Simulation summary

H4CoO2F2 (C2/m)
functional: r²SCAN+rVV10
average nearest-neighbor distance at the 6-coordinate Co site: 2.051 Å